First-principles data

Task: estimate the rev-vdW-DF2 result for BaSrPdAl (R3m).
Answer: volume of the unit cell (hexagonal axes, Z = 3) 426.5 Å³

Q: What does PBEsol give for Mo2Mn3Si (No. 194)?
A: The volume of the unit cell (Z = 2) is 147.2 Å³.

Q: What does rev-vdW-DF2 give for SnCuO2 (No. 8)?
A: The volume of the unit cell (Z = 4) is 236.1 Å³ and the volume per atom is 14.75 Å³.

Q: What does r2SCAN give for SrTiInSi2 (No. 62)?
A: The volume of the unit cell (20 atoms) is 455.8 Å³.

Q: What does r2SCANh give for magnesium sulfide (No. 216)?
A: The volume of the unit cell (Z = 4) is 181.1 Å³ and the volume per atom is 22.64 Å³.

Task: estimate the r2SCAN+rVV10 result for Cs3IO(IO3)2 (P1).
Answer: volume of the unit cell 293.9 Å³ and number of formula units Z 1

Q: What does r2SCAN give for Y2Co2Ni15 (No. 166)?
A: The volume of the unit cell (hexagonal axes) is 701.1 Å³ and the number of formula units Z is 3.

Task: estimate the PET-OMat-S (machine-learned potential) result for SrMgHfZrSb4 (No. 2).
Answer: volume of the unit cell (16 atoms) 451.4 Å³

Task: estimate the LDA result for β-potassium bismuth sulfide.
Answer: volume of the unit cell (hexagonal axes, 12 atoms) 312.4 Å³

Task: estimate the r2SCAN result for PbSiGe6 (I-4).
Answer: volume of the unit cell (16 atoms) 389.5 Å³

Task: estimate the HSE06 result for AgAu7CuSn2 (No. 8).
Answer: volume of the unit cell (Z = 2) 413.0 Å³

Q: What does SevenNet-0 (machine-learned potential) give for ScIn3O6 (No. 146)?
A: The volume of the unit cell (hexagonal axes) is 389.2 Å³ and the number of atoms in the cell is 30.

Task: estimate the r2SCAN result for AgNiPd3Se4 (No. 4).
Answer: volume of the unit cell (18 atoms) 327.1 Å³ and volume per atom 18.17 Å³

Task: estimate the r2SCAN+rVV10 result for CsK2Cu2Cl7 (No. 139).
Answer: volume of the unit cell 587.5 Å³ and number of formula units Z 2

Q: What does r2SCAN give for TaNb2P3 (No. 187)?
A: The volume of the unit cell is 95.64 Å³ and the number of atoms in the cell is 6.

Q: What does PBE give for KNbO2S (No. 99)?
A: The volume of the unit cell is 94.90 Å³ and the number of formula units Z is 1.